Computed values

| crystal | symmetry | system | theory | result |
|---|---|---|---|---|
| sulvanite-type Cu₃TaS₄ | P-43m | Cu-on-Ta antisite defect (Cu_Ta) | DFT-HSE06 | (−/0) charge transition level above the VBM 0.79 eV; (−/0) charge transition level below the CBM 2.13 eV; (2−/−) charge transition level above the VBM 2.05 eV; (2−/−) charge transition level below the CBM 0.87 eV |
| YNbN2 | P63/mmc | - | DFT-r2SCAN | K_0 247 GPa |